Calculated properties

With r2SCAN, we obtain for rhombohedral Ba₃Zn₃AsP₂H₃ (R3) a cell volume (hexagonal axes) of 714.7 Å³, a number of formula units Z of 3 and a volume per atom of 19.85 Å³. Calculations on monoclinic ScSi₄B₁₈C (C2/m) with r2SCAN yield a cell volume (Z = 4) of 918.7 Å³. Calculations on In3BiTe2 (C2/m) with PBEsol yield a cell volume of 352.4 Å³, a number of formula units Z of 2 and a volume per atom of 29.37 Å³. Calculations on monoclinic Rb₄HClBr₂ (P2/m) with CHGNet 0.3.0+D3(BJ) (machine-learned potential) yield a cell volume (8 atoms) of 294.8 Å³. Calculations on monoclinic Bi₃SbPO₄Cl (Cm) with CHGNet 0.3.0 (machine-learned potential) yield a cell volume of 397.4 Å³ and a number of atoms in the cell of 20. With r2SCAN, we obtain for tetragonal CdSiN₂ (I-42d) a cell volume (16 atoms) of 188.2 Å³ and a volume per atom of 11.76 Å³. Calculations on hcp Al (P63/mmc) with rSCAN yield a cell volume of 32.25 Å³, a number of atoms in the cell of 2 and a volume per atom of 16.12 Å³. Calculations on monoclinic GaSeI (C2/m) with r²SCAN+D3(BJ) yield a cell volume (Z = 4) of 382.8 Å³ and a volume per atom of 31.90 Å³.